Calculated properties

| crystal | symmetry | method | result |
|---|---|---|---|
| ZnGa2GeP4 | I-42m, #121 | HSE06 | unit-cell volume (16 atoms) 324.0 Å³ |
| Cd2Zn3S4Se | R3m, #160 | Stillinger-Weber (force field) | unit-cell volume (hexagonal axes) 668.1 Å³; number of formula units Z 3 |
| SiO2 | P6322, #182 | Vashishta (force field) | unit cell volume (Z = 4) 181.8 Å³; volume per atom 15.15 Å³ |
| Sr2TiVO6 | P4/mmm, #123 | WC | conventional cell volume 115.3 Å³; number of atoms in the cell 10 |